{"compound": "NbGaO4", "space_group": "C2/m", "system": "T = 300 K", "method": "r2SCAN", "phonon frequency below which 50% of the heat is carried for a grain size of 100 nm [cm-1]": 102, "phonon frequency below which 90% of the heat is carried for a grain size of 100 nm [cm-1]": 336}
{"compound": "PtMnSrO6", "space_group": "P312", "system": "T = 300 K", "method": "r2SCAN", "phonon frequency below which 50% of the heat is carried for a grain size of 100 nm [cm-1]": 74, "phonon frequency below which 90% of the heat is carried for a grain size of 100 nm [cm-1]": 204}
{"compound": "ordered Ba0.2Sr0.8Te", "space_group": "I4/mmm", "system": "T = 300 K", "method": "r²SCAN+rVV10", "phonon frequency below which 50% of the heat is carried for a grain size of 100 nm [cm-1]": 62, "phonon frequency below which 90% of the heat is carried for a grain size of 100 nm [cm-1]": 92}
{"compound": "CdBaO2", "space_group": "Pnma", "system": "T = 300 K", "method": "r2SCAN", "phonon frequency below which 50% of the heat is carried for a grain size of 100 nm [cm-1]": 65, "phonon frequency below which 90% of the heat is carried for a grain size of 100 nm [cm-1]": 147}
{"compound": "BeZnTe2", "space_group": "Pmc21", "system": "T = 600 K", "method": "r²SCAN+rVV10", "phonon frequency below which 50% of the heat is carried for a grain size of 100 nm [cm-1]": 61, "phonon frequency below which 90% of the heat is carried for a grain size of 100 nm [cm-1]": 112}
{"compound": "KCsSiSeS2", "space_group": "C2/m", "system": "T = 300 K", "method": "r²SCAN+rVV10", "phonon frequency below which 50% of the heat is carried for a grain size of 100 nm [cm-1]": 32, "phonon frequency below which 90% of the heat is carried for a grain size of 100 nm [cm-1]": 84}
{"compound": "Sm2OS2", "space_group": "P21/c", "system": "at 300 K", "method": "r2SCAN", "phonon frequency below which 50% of the heat is carried for a grain size of 100 nm [cm-1]": 56, "phonon frequency below which 90% of the heat is carried for a grain size of 100 nm [cm-1]": 159}
{"compound": "Ca3GeO4Cl2", "space_group": "Pnma", "system": "T = 300 K", "method": "r2SCAN", "phonon frequency below which 50% of the heat is carried for a grain size of 100 nm [cm-1]": 64, "phonon frequency below which 90% of the heat is carried for a grain size of 100 nm [cm-1]": 285}